Calculated properties

PdNbO4 (palladium niobium oxide) in I41md | r2SCAN meta-GGA | largest atomic moment 0.62 μB | magnetisation 0.17 T | lead of parallel spins over the best other order 13.3 meV per magnetic atom
SrCoRuO5 (strontium cobalt ruthenium oxide) in C2/c | r2SCAN meta-GGA | largest atomic moment 2.57 μB | magnetisation 0.11 T
Sr2IrO5 (strontium iridium oxide) in Pna21 | r2SCAN meta-GGA | largest atomic moment 1.04 μB | magnetisation 0.00 T | lead of parallel spins over the best other order -34 meV per magnetic atom
Y2Mg2Ti in I4/mmm | GGA-PBEsol (remark: the magnetic order is undecided) | largest atomic moment 0.52 μB | magnetisation 0.00 T | size of the spin polarisation at Fermi level 0.00 % | lead of parallel spins over the best other order -4 meV per magnetic atom
Mg2Ni7 in C2/m | GGA-PBEsol (remark: the magnetic order is undecided) | largest atomic moment 0.29 μB | magnetisation 0.19 T | size of the spin polarisation at Fermi level 39 % | lead of parallel spins over the best other order 2 meV per magnetic atom
Cr2As (chromium arsenide) in P4/nmm | r2SCAN+rVV10 | largest atomic moment 3.28 μB | magnetisation 0.00 T | size of the spin polarisation at Fermi level 0.00 % | lead of parallel spins over the best other order -322.9 meV per magnetic atom; vs experiment: ordered moment = 0.4 μB (Cu2Sb type, for Cr, M(I) site)
La5Sb3 (lanthanum antimonide) in P63/mcm | r2SCAN meta-GGA (remark: the magnetic order is undecided) | largest atomic moment 0.30 μB | magnetisation 0.08 T | size of the spin polarisation at Fermi level 16 % | lead of parallel spins over the best other order 2 meV per magnetic atom
VOF in P21/m | r2SCAN+U | largest atomic moment 1.53 μB | magnetisation 0.64 T | lead of parallel spins over the best other order 2 meV per magnetic atom